crystal & space group & functional & result \\
\hline
kesterite-type CuInS4Zn2 & - & HSE & cell volume (Z = 2) 331.5 Å³ \\
La5Ag4Zn & P4/mmm & MACE-MPA-0 (machine-learned potential) & cell volume 278.5 Å³; number of formula units Z 1 \\